First-principles data

hexagonal Sc5MgIn3 in P63/mcm was studied in r²SCAN, where its ΔE_hull equals 0.0 meV/atom, its cohesive energy Ec equals 3.69 eV atom⁻¹, its density of states at the Fermi energy equals 0.49 per eV per atom, its bare linear specific-heat coefficient γb equals 10.44 mJ/(mol K²) and its density ρ equals 4.81 g/cm3.

Within r²SCAN, tetragonal HfZrIn2 in P4/mmm is found to have a ΔE_hull of 1 meV/atom, a cohesive energy Ec of 4.56 eV atom⁻¹, a density of states at the Fermi energy of 0.56 per eV per atom, a bare linear specific-heat coefficient γb of 5.28 mJ/(mol K²), a density ρ of 9.58 g/cm3 and a formation energy E_f calculated with spin–orbit coupling (SOC) of -0.351 eV atom⁻¹.

orthorhombic MoRh2Pd in Pmmn was studied in r²SCAN, where its ΔE_hull equals 41 meV/atom, its cohesive energy Ec equals 5.32 eV atom⁻¹, its density of states at the Fermi energy equals 0.72 per eV per atom, its bare linear specific-heat coefficient γb equals 6.76 mJ/(mol K²) and its density ρ equals 11.87 g/cm3.

orthorhombic Sc3Mg2Rh in Cmmm was studied in r²SCAN, where its ΔE_hull equals 11 meV/atom, its cohesive energy Ec equals 3.87 eV atom⁻¹, its density of states at the Fermi energy equals 0.61 per eV per atom, its bare linear specific-heat coefficient γb equals 8.58 mJ/(mol K²) and its density ρ equals 3.82 g/cm3.

tetragonal K2Mg5Sn3 in I4/mmm was studied in r²SCAN, where its ΔE_hull equals 0.0 meV/atom, its cohesive energy Ec equals 2.28 eV atom⁻¹, its density of states at the Fermi energy equals 0.29 per eV per atom, its bare linear specific-heat coefficient γb equals 6.8 mJ/(mol K²), its density ρ equals 3.20 g/cm3 and its formation energy E_f calculated with spin–orbit coupling (SOC) equals -0.275 eV atom⁻¹.

KNiPaTe3 in P21/m was studied in r²SCAN+rVV10, where its ΔE_hull equals 60 meV/atom, its cohesive energy Ec equals 4.26 eV atom⁻¹, its density of states at the Fermi energy equals 0.33 per eV per atom, its bare linear specific-heat coefficient γb equals 4.62 mJ/(mol K²), its density ρ equals 6.24 g/cm3 and its formation energy E_f calculated with spin–orbit coupling (SOC) equals -0.899 eV atom⁻¹.

Within r²SCAN, rhombohedral YPt4Al3 in R-3m is found to have a ΔE_hull of 43 meV/atom, a cohesive energy Ec of 5.88 eV atom⁻¹, a density of states at the Fermi energy of 0.22 per eV per atom, a bare linear specific-heat coefficient γb of 4.08 mJ/(mol K²), a density ρ of 11.75 g/cm3 and a formation energy E_f calculated with spin–orbit coupling (SOC) of -1.148 eV atom⁻¹.

tetragonal Ca2YPt4Ga3 in P-4m2 was studied in r²SCAN, where its ΔE_hull equals 91 meV/atom, its cohesive energy Ec equals 4.93 eV atom⁻¹, its density of states at the Fermi energy equals 0.47 per eV per atom, its bare linear specific-heat coefficient γb equals 11.1 mJ/(mol K²), its density ρ equals 9.57 g/cm3 and its formation energy E_f calculated with spin–orbit coupling (SOC) equals -0.952 eV atom⁻¹.